Computed values

Calculations on Ba2PtIrN2 (Pmmm) with r2SCAN yield an unscreened Drude plasma energy of 4.69 eV, a lowest principal unscreened plasma frequency of 1.68 eV, a ħω of the lowest plasmon of 22.64 eV, a solar absorptance αs (opaque) of 50 % and a hyperbolic bandwidth of 0.87 eV.